Calculated properties

According to r2SCAN+rVV10, monoclinic MoTe2 has a net moment per formula unit of 0.00 μB. At the r2SCAN level, WB in I41/amd, no. 141 shows a net moment per formula unit of 0.00 μB. At the AM05 level, TiVO4 in I-4m2, no. 119 shows a net moment per formula unit of 0.95 μB. According to r2SCAN+rVV10, CoNi in R-3m has a net moment per formula unit of 2.47 μB. At the r2SCAN level, LiSrPO4 in P31c, no. 159 shows a net moment per formula unit of 0.00 μB. According to HSE06, Fe3MoO6 in Ia-3 (remark: the magnetic order is undecided) has a net moment per formula unit of 2.0 μB. According to r2SCAN+rVV10, CdZr(AsO4)2 in C2/m, no. 12 has a net moment per formula unit of 0.00 μB. At the HSE06 level, In3VO6 in R-3, no. 148 shows a net moment per formula unit of 0.00 μB. According to r2SCAN+rVV10, Mg3Si4H4Br6 in P-3m1, no. 164 has a net moment per formula unit of 0.00 μB. At the r2SCAN+U level, CsCoMnO4 in R3 shows a net moment per formula unit of 0.00 μB. According to PBEsol+U, Sm2Rh6BC in Fm-3m, no. 225 (remark: doubtful: the cells may be in different spin or electronic states, so their differences needn't come from the stated change; another spin order may be lower) has a net moment per formula unit of 10.18 μB. According to r2SCAN+rVV10, MnTa2F12 in P-1, no. 2 has a net moment per formula unit of 5.00 μB. At the PBE+U level, RbCrTa2O7 in Pmc21, no. 26 (remark: another spin order may be lower) shows a net moment per formula unit of 3.00 μB. At the HSE06 level, KNa2P9 in P1 shows a net moment per formula unit of 0.00 μB. According to r2SCAN+U, BiNiO3 in R3, no. 146 has a net moment per formula unit of 0.00 μB. According to r2SCAN, Fe3Co3Pt2Ni2 in Pm, no. 6 (remark: another spin order may be lower) has a net moment per formula unit of 16.58 μB.